Simulation summary

the hexagonal MnGe(10-10) surface (space group P63/mmc) was studied in r²SCAN, where its surface energy equals 1.26 J/m². Within r²SCAN, the (100) surface of Y5Ni2 (space group C2/c) (no spin) is found to have a surface energy of 1.12 J/m². Within r2SCAN+rVV10, the (0001) surface of HgMo3Se6 (space group P-3m1) is found to have a surface energy of 0.26 J/m². Within r²SCAN, the (112) surface of Ti2OF5 (space group I4/mmm) (ending in half a plane of Ti2F2 over OF3) is found to have a surface energy of 0.51 J/m².